Computed values

Ag<sub>3</sub>AsSe<sub>4</sub> (P-43m, #215), biaxially strained by -2.4% in the (111) plane, cell otherwise fixed / r2SCAN+D3(BJ) (remark: doubtful) / density of states within about 0.2 eV of the Fermi level 0.349 states/eV per atom
YPdBC (P4/nmm, #129) / r2SCAN / interband ε2 (3 eV) 12 / interband ε2 (5 eV) 5.6